DFT results

PBE+D3 run on Zn2SeTe [P3m1] finished: unit cell volume = 105.7 Å³, number of formula units Z = 1